Computed values

[r2SCAN meta-GGA] Lu6FeSb2 (P-62m): total spin moment = 0.89 μB per formula unit
[r²SCAN+rVV10] monoclinic niobium nickel telluride NbNi2Te3 (P21/m, No. 11): total magnetic moment = 0.00 μB per formula unit
[HSE06 hybrid DFT] rhombohedral intermetallic FeCo3 (R-3m, No. 166) (remark: another spin order may be lower): net magnetic moment = 8.48 μB/formula unit
[r2SCAN meta-GGA] Fe2Ni3Pd (P4/mmm) (remark: another spin order may be lower): magnetic moment = 8.09 μB per formula unit